Computed values

## CoVO₄ in Cmcm
r2SCANh results
magnetic moment per formula unit: 0.00 μB

## Ga₅V₄O₁₆(PO₄)·H₂O in P1
HSEsol results
total spin moment: 0.00 μB/formula unit

## Cu₅NiSc₆O₁₃ in P6̄m2
r2SCAN+U results
total magnetic moment per formula unit: 0.00 μB

## Sr₂CrTaO₆ in P4/mcc
r2SCANh results
remark: not the ground state
magnetic moment: 3.0 μB per formula unit